| Crystal | Space group | Case | Functional | Remark | Magnetic moment per atom [μB per atom] | observed |
|---|---|---|---|---|---|---|
| NiCoCaSi2 | I-4m2, No. 119 | - | DFT-r2SCAN | - | 0.0 | - |
| LuCo3B2 | P6/mmm | - | DFT-r2SCAN | - | 0.0 | - |
| K2EuIrO6 | Fm-3m | - | DFT-r2SCAN | - | 0.0 | - |
| VZrGe | P4/nmm, No. 129 | - | DFT-r2SCAN | - | 0.0 | - |
| Ti3Pd4Zn2 | C2/m | - | DFT-r2SCAN | - | 0.0 | - |
| Y5N3F4 | R-3m, No. 166 | - | r²SCAN+D4 | - | 0.0 | - |
| KBiO3 | Cmcm | - | DFT-HSE06 | - | 0.0 | - |
| FePb4Sb6S14 | P21/c, No. 14 | - | revPBE+D3 | D3 may have made this false; in its own antiferromagnetic order | 0.0 | - |
| MnZnMg14O16 | P4/mmm, No. 123 | - | r²SCAN+U | - | 0.0 | - |
| FeAmTeO6 | P-31c | - | r²SCAN+U | - | 0.1 | - |
| Sn4Cu3I | R-3m, No. 166 | - | r²SCAN+rVV10 | - | 0.0 | - |
| HfMnF6 | R-3, No. 148 | - | r²SCAN+U | - | 0.0 | - |
| VCoB | Pnma | - | DFT-r2SCAN | the magnetic order is undecided | 0.1 | - |
| Hf3AlC | Cmcm | - | DFT-r2SCAN | - | 0.0 | - |
| Tl3Ba | P63/mmc, No. 194 | - | revTPSS | - | 0.0 | - |
| TlSm2Te | Fm-3m, No. 225 | - | DFT-HSE06 | 4f moments left out | 0.0 | - |
| orthorhombic scandium(III) molybdate | - | - | DFT-HSE06 | - | 0.0 | - |
| Al16Ir7Sc6 | Fm-3m, No. 225 | - | DFT-r2SCAN | - | 0.0 | - |
| Fe4Ti5Sb4 | R3m, No. 160 | - | DFT-r2SCAN | - | 0.0 | - |
| Zn3MgO4 | Pmn21, No. 31 | - | DFT-r2SCAN | - | 0.0 | - |
| PtIrNi6 | P4/mmm, No. 123 | - | PBEsol+SOC | - | 0.4 | - |
| Rb2KGdI6 | C2 | - | r²SCAN+rVV10 | the magnetic order is undecided | 0.7 | - |
| Bi2Eu2Ba2O | I4/mmm, No. 139 | - | r²SCAN+rVV10 | - | 2.0 | - |
| PtBa8N2 | C2/m, No. 12 | - | r²SCAN+rVV10 | - | 0.0 | - |
| MgSnSe | R-3m | - | r²SCAN+rVV10 | - | 0.0 | - |
| Y8Zn | I4/mmm | - | DFT-r2SCAN | - | 0.0 | - |
| InYbRbSe3 | Cmcm, No. 63 | - | r²SCAN+rVV10 | - | 0.0 | - |
| Ag2InGaTe4 | I-42m | - | HSE06+D3 | - | 0.0 | - |
| Ag2Co2La5 | Cmce, No. 64 | - | DFT-r2SCAN | - | 0.0 | - |
| CuAgTl2F8 | P-1, No. 2 | - | r²SCAN+U | - | 0.0 | - |
| Cu4As6N12O | I-43m, No. 217 | at 3 GPa | DFT-r2SCAN | - | 0.2 | - |
| Mn23Lu6 | Fm-3m, No. 225 | - | DFT-r2SCAN | - | 1.2 | saturation moment per atom = 0.317 μB |